Computed values

ordered Ba<sub>2.5</sub>Sr<sub>0.5</sub>Ti<sub>2</sub>O<sub>7</sub> (Amm2, orthorhombic), at p = 1.5 GPa by r²SCAN => first-shell Ba bond distance (max.) 2.854 angstrom, change in cell volume -1.088 %